* ZnInAsSe(112̄0) (R3m, #160): r2SCAN+rVV10 surface semilocal EA 4.55 eV, surface IE (semilocal DFT) 5.17 eV
* Ba₂SrWO₆(111̄) (C2/m, #12): r2SCAN+rVV10 (remark: from the mean of two faces 1.2 eV apart; about 0.9 eV more on a face of like energy) surface semilocal EA 1.65 eV, surface IE (semilocal DFT) 4.96 eV
* AlN (Fm-3m), (100) surface: r2SCAN+rVV10 surface semilocal EA -1.05 eV, surface IE (semilocal DFT) 4.80 eV [measured: AlN (P63mc): surface electron affinity 1.9 eV, surface ionisation energy 9.5 eV (air-exposed epitaxial film, unchanged after sputter and anneal, synchrotron ARUPS)]
* Cu₂Ga₂Te₃Se(111̄) (C2, #5): r2SCAN+rVV10 surface semilocal EA 3.98 eV, surface IE (semilocal DFT) 4.83 eV